Calculated properties

formula, symmetry, functional, remark, energy relative to the Cmme ordering [meV atom⁻¹]
intermetallic Ta4CoNi, No. 66, MS-B86bl, doubtful: it includes the strain energy of another functional's geometry, -3.846